Simulation summary

Task: estimate the revPBE+D3 result for In2Na2GeSe6 [Cc].
Answer: a-axis lattice constant 12.753 angstrom, b-axis lattice constant 7.895 angstrom, lattice parameter c 12.705 angstrom and lattice parameter β 109.46 deg

Task: estimate the DFT-r2SCAN result for the (010) surface of Ca2InRhO6 [P21/c] (ending in O over O).
Answer: γ_surf 1.38 J/m²

Task: estimate the r2SCAN+DMFT at 600 K with a fixed double counting result for mercury vanadium telluride (HgVTe2) [P63/mmc] (double counting: fixed, bands: r2scan, kelvin: 600).
Answer: DMFT magnetic-ion character of the band-edge states (lesser of the two edge values, 0 if there is no gap or a broad band defines it) 0.00 %

Task: estimate the r2SCAN+rVV10 result for Cs2(C6HO4Cl2)2(C6H2O4Cl2)·6H2O [P-1].
Answer: bulk elastic modulus 22 GPa

Task: estimate the DFT-r2SCAN result for Y2IrPd3Ge4 [P-4m2].
Answer: volume 18.0 Å³ per atom

Q: What does DFT-r2SCAN give for potassium metaantimonate [Fd-3m] (calculated at 600 K)?
A: The third-order force as a percentage of the second-order force for classical thermal displacements is 21, the percent 4-phonon contribution to τ⁻¹ of heat-carrying phonons is 20 and the off-diagonal contribution to lattice thermal conductivity in percent is 28.

Task: estimate the DFT-r2SCAN result for GdSO4Cl [P21/c] (calculated at 300 K).
Answer: lattice component of thermal conductivity (κ_l) 1.1 W/(m·K), isotopically pure lattice thermal conductivity 1.1 W/(m·K), lattice thermal conductivity κ_L for 100 nm grains 1.0 W/(m·K) and C_V per unit volume 2.00 MJ/(m³ K)

Q: What does DFT-r2SCAN give for chromium iron boride (CrFeB2) [Amm2]?
A: The σ_abs/V for a small spherical nanoparticle in water at λ = 400–700 nm is 13 μm²/μm³ and the σ_abs/V for a small spherical nanoparticle in water at λ = 700–1350 nm is 4.3 μm²/μm³.

Task: estimate the DFT-HSE06 result for NaCuThTe3 [Cmcm].
Answer: calculated E_g^dir 1.56 eV, calculated E_g (with SOC) 1.35 eV and calculated smallest direct gap including spin–orbit coupling (SOC) 1.42 eV

Task: estimate the DFT-HSE06 result for Hf on Ge's site in amorphous GeO2 (mean over sites) (remark: this method missed its lab check; a learned potential made the glass).
Answer: ε_vert(+1→0) − E_VBM 3.07 eV and E_C − E_t, vertical transition +1 → 0 2.14 eV

Task: estimate the DFT-r2SCAN result for zirconium titanium vanadium oxide (Zr2Ti3VO2) [Imm2] (under uniaxial strain of -3.6% in the [010] direction, other dimensions fixed).
Answer: wavenumber of the lowest-lying optical phonon at the Brillouin zone centre (negative if imaginary) 151.4 cm⁻¹

Q: What does DFT-r2SCAN give for intermetallic Y3CoCu [C2/m]?
A: The Y-4d N(E_F) per eV per Y atom is 0.91, the Co-3d N(E_F) per eV per Co atom is 0.68 and the Cu-3d N(E_F) per eV per Cu atom is 0.072.

Q: What does DFT-r2SCAN give for strontium palladium gold silicide (SrPdAuSi2) [I-4m2]?
A: The Im ε_inter at ħω = 0.5 eV is 43, the Im ε_inter at ħω = 0.75 eV is 27, the Im ε_inter at ħω = 1 eV is 18, the Im ε_inter at ħω = 1.25 eV is 15, the Im ε_inter at ħω = 1.5 eV is 13 and the Im ε_inter at ħω = 2 eV is 10.

Q: What does DFT-r2SCAN give for francium potassium aluminum fluoride (Fr2KAl3F12) [R-3m]?
A: The minimum Al–F interatomic distance is 1.76 angstrom, the minimum K–F interatomic distance is 2.59 angstrom and the minimum Fr–F interatomic distance is 3.07 angstrom.

Q: What does DFT-r2SCAN give for cesium promethium molybdenum oxide (CsPmMo2O8) [P-3m1] (remark: 4f levels left out)?
A: The energy above the ground-state hull is 42 meV per atom and the theoretical density is 3.73 g cm⁻³.

Q: What does r2SCAN+rVV10 give for AgIO3 [Pbca]?
A: The main component V_zz of the EFG tensor at Ag is 6.45 ×10²¹ V/m², the asymmetry parameter η of the Ag EFG tensor is 0.46, the main component V_zz of the EFG tensor at I is -53.9 ×10²¹ V/m², the asymmetry parameter η of the I EFG tensor is 0.04, the I NQCC (absolute value) is 897 MHz and the I NQR frequency ν_NQR (highest line) is 269 MHz.

Q: What does DFT-HSE06 give for SnGeP2O8 [C2/m]?
A: The ε_∞ is 3.30, the real part of the refractive index is 1.82, the refractive index anisotropy (Δn) is 0.054, the sub-gap reflectivity R is 0.084 and the electronic polarisability is 15.2 Å³ per formula unit.

Task: estimate the DFT-r2SCAN result for potassium thorium rhenium nitride (K2ThRe2N6) [C2/m].
Answer: main component V_zz of the EFG tensor at K 0.95 ×10²¹ V/m², asymmetry parameter η of the K EFG tensor 0.30, K NQCC (absolute value) 1.38 MHz, K NQR frequency ν_NQR (highest line) 0.701 MHz, main component V_zz of the EFG tensor at Th 21.9 ×10²¹ V/m² and asymmetry parameter η of the Th EFG tensor 0.75

Task: estimate the r2SCAN+rVV10 result for Ru(0001) on WSi2(110) (molybdenum disilicide structure) (remark: this method failed its lab check).
Answer: work of separation W_sep 5.47 J/m², work of adhesion W_ad (at most 2γ_metal) 5.47 J/m² and wetting angle θ 47 deg

Task: estimate the DFT-r2SCAN result for intermetallic TaNbFe2 [P4/mmm].
Answer: J_s 0.42 T and degree of spin polarisation at the Fermi energy 63 %

Task: estimate the DFT-r2SCAN result for a-Al0.47P0.28Si0.25O1.9 (remark: a learned potential made the glass).
Answer: static dielectric constant 4.717

Task: estimate the DFT-r2SCAN result for manganese arsenide (MnAs4) [C2/m].
Answer: stiffness matrix element C46 -2.6 GPa

Task: estimate the r2SCAN+rVV10 result for a-Te0.82Se0.1Sb0.08 (remark: a learned potential made the glass).
Answer: density (d) 5.709 g cm⁻³, E-modulus 19.565 GPa, mean coordination number (MCN) 2.413, average bond length 2.825 angstrom and formation energy relative to the pure elements 0.087 eV per atom

Task: estimate the DFT-r2SCAN result for intermetallic La2IrPt [Amm2].
Answer: Im ε_inter at ħω = 0.5 eV 19, Im ε_inter at ħω = 0.75 eV 12, Im ε_inter at ħω = 1 eV 11, Im ε_inter at ħω = 1.25 eV 16, Im ε_inter at ħω = 1.5 eV 24 and Im ε_inter at ħω = 2 eV 25

Q: What does HSE06+SOC give for yttrium rhodium telluride (YRhTe) [F-43m]?
A: The intrinsic S at 600 K is 148 μV/K and the intrinsic S at 900 K is 74 μV/K.

Task: estimate the DFT-r2SCAN result for La2Ga2Al [C2/m].
Answer: stiffness matrix element C44 53.9 GPa, stiffness matrix element C55 24.4 GPa, stiffness matrix element C66 40.5 GPa, stiffness matrix element C15 -14.7 GPa, stiffness matrix element C25 11.1 GPa and stiffness matrix element C35 1.2 GPa

Q: What does DFT-r2SCAN give for Sr2Cu5Zn5 [Pmmm]?
A: The volume is 16.9 Å³ per atom.

Q: What does DFT-HSE06 give for the (100) face of strontium gadolinium oxide (SrGd2O4) [Pnma] (terminated by a half layer of Sr, with O, O and Gd beneath, from the bulk band edges)?
A: The valence band maximum below the vacuum level is 4.77 eV.

Task: estimate the DFT-r2SCAN result for the (041) face of bismuth rhenium oxide (BiReO4) [Cmcm].
Answer: E_vac − E_F 4.06 eV

Task: estimate the r2SCAN+SOC result for CuCo5Se8 [F-43m].
Answer: spin-only magnetisation 0.10 T

Q: What does r2SCAN+SOC give for Lu2Pd2O7 [Fd-3m]?
A: The valence-band spin-splitting energy is 0.00 meV, the valence-band spin-splitting strength α_v is 0.00 eV Å, the magnitude of the conduction-band spin splitting is 0.00 meV and the conduction band spin splitting parameter α_c is 0.00 eV Å.

Q: What does DFT-r2SCAN give for yttrium cobalt silicide (YCo3Si7) [R-3c]?
A: The main component V_zz of the EFG tensor at Y is 4.15 ×10²¹ V/m², the asymmetry parameter η of the Y EFG tensor is 0.00, the main component V_zz of the EFG tensor at Co is -5.86 ×10²¹ V/m², the asymmetry parameter η of the Co EFG tensor is 0.44, the Co NQCC (absolute value) is 59.5 MHz and the Co NQR frequency ν_NQR (highest line) is 12.5 MHz.